Calculated properties

| crystal | space group | case | method | result |
|---|---|---|---|---|
| InAlS2 | C2/c | - | r2SCAN+rVV10 | elastic tensor component C46 -7.0 GPa |
| Sr₃Ga₂P₄ | #15 | C atom occupying a P lattice site (C_P), 8f site at (0.16, 0.08, 0.58), most favorable growth conditions for the defect | r2SCAN with HSE06 band edges | formation energy with the Fermi level at midgap 2.21 eV |